DFT results

Compound	Space group	Functional	Result
Hf2Zr3Rh3	Immm	DFT-r2SCAN	field gradient Vzz (Hf) 14.0 ×10²¹ V/m²; field gradient's asymmetry (Hf) 0.73; quadrupole coupling size (Hf) 1139 MHz; highest NQR line (Hf) 230 MHz
trigonal RbLiZrF₆	P3̄1c	DFT-HSE06	calculated band gap 9.37 eV
orthorhombic Y₂GaSi	Amm2	DFT-r2SCAN	formation energy -0.86 eV per atom
tetragonal FeRh₄Pt	P4/mmm	DFT-r2SCAN	elastic constant (C11) 450 GPa; elastic constant (C12) 117 GPa; elastic constant (C13) 195 GPa; elastic constant (C33) 363 GPa; elastic constant (C44) 152 GPa; elastic constant (C66) 95.0 GPa